DFT results

With r2SCAN, we obtain for Ba2InIrO6 [#12] a density of 7.78 g/cm³.
With r2SCAN, we obtain for Sr3MgZn3 [#44] a density of 3.73 g/cm³, an energy above competing phases of 45 meV/atom, a cohesive energy of 1.79 eV/atom and a states at Fermi level of 0.86 per eV per atom.
With r²SCAN+rVV10, we obtain for W(BO3)2 [#12] a density of 4.72 g/cm³.
With r2SCAN, we obtain for Y6AlSi2 [#71] a density of 4.36 g/cm³, an energy above competing phases of 6 meV/atom, a cohesive energy of 4.75 eV/atom and a states at Fermi level of 0.61 per eV per atom.
Calculations on Mg2ZnCd3S2Se4 [P1] with HSE06 yield a density of 4.457 g/cm³, a mean distance to the nearest neighbour of 2.479 Å, a lattice constant a of 6.812 Å, a lattice constant b of 7.237 Å, a lattice constant c of 7.238 Å and a mean distance from Cd to its 4 nearest neighbours of 2.628 Å.
With r²SCAN+rVV10, we obtain for Sr3ZrO5 [#127] a density of 5.06 g/cm³, an energy above competing phases of 56 meV/atom and a cohesive energy of 6.22 eV/atom.
With r²SCAN+U, we obtain for ZrTiO3 [#5] a density of 5.12 g/cm³.
With r2SCAN, we obtain for Ta2GaC MAX phase [#194] a density of 13.00 g/cm³, an energy above competing phases of -11 meV/atom, a cohesive energy of 7.17 eV/atom and a states at Fermi level of 0.38 per eV per atom. In the lab, it shows a density of 13.05 g/cm³ (theoretical density from lattice parameters).